Calculated properties

formula, symmetry, theory, remark, highest-frequency Γ mode without LO–TO splitting [cm^-1]
Ba2MnO3F, P4/nmm, r2SCAN+U, without LO-TO splitting, 502